{"compound": "ScAgCuAl", "space_group": "F-43m, cubic", "method": "r2SCAN", "electronic density of states near the Fermi level (within about 0.2 eV) [states/eV per atom]": 0.369, "average Fermi velocity [10⁵ m/s]": 6.088, "G_VRH [GPa]": 38.85, "Hill Young's modulus E_H [GPa]": 104.3, "c11 [GPa]": 139.2, "c12 [GPa]": 96.15}